Simulation summary

When cubic AgFr2AsCl6 in Fm-3m, No. 225 is calculated with MS-B86bl, the electron effective mass is 0.34 electron masses. We ran rVV10 on C2MgN2Se2 in P21/c (at 1.5 GPa) (remark: doubtful) and found that its electron effective mass is 1.49 electron masses. When cubic SrK6I8 in Fm-3m, No. 225 is calculated with r²SCAN+rVV10, the electron effective mass is 0.35 electron masses. When monoclinic VNbO4 in C2/c, No. 15 is calculated with r²SCAN+U, the electron effective mass is 3.30 electron masses. We ran r²SCAN+SOC on RbTlI2 in R3m and found that its electron effective mass is 0.44 electron masses. We ran DFT (PBEsol) on triclinic ZnMg4SSe4 in P1, No. 1 (uniaxial strain ε = -3% along [001]) and found that its electron effective mass is 0.18 electron masses. When monoclinic CsHIBr in Pm, No. 6 is calculated with r²SCAN+rVV10, the electron effective mass is 0.50 electron masses. We ran r2SCAN meta-GGA on tetragonal ZnCa4O5 in I4, No. 79 and found that its electron effective mass is 0.45 electron masses. When K(NH3)2Br in C2/c is calculated with r²SCAN+rVV10, the electron effective mass is 0.44 electron masses. We ran DFT-LDA on trigonal GaSiIO6 in P312, No. 149 and found that its electron effective mass is 0.50 electron masses. We ran r²SCAN+rVV10 on C4H7N3O2 in P21/c and found that its electron effective mass is 6.20 electron masses. We ran DFT (PBEsol) on orthorhombic Ca3S2Se in Immm, No. 71 (remark: doubtful) and found that its electron effective mass is 0.39 electron masses. We ran r2SCAN meta-GGA on monoclinic InB3O6 in C2, No. 5 and found that its electron effective mass is 0.62 electron masses. When trigonal SnCsPBr6 in P312, No. 149 is calculated with DFT (PBEsol), the electron effective mass is 0.64 electron masses. When monoclinic LaTlK2F8 in P2/m, No. 10 is calculated with r2SCAN meta-GGA, the electron effective mass is 1.20 electron masses. We ran r²SCAN+D4 on rhombohedral AuSr2P in R3m, No. 160 (using the Ba2AuP cell parameters) and found that its electron effective mass is 0.46 electron masses.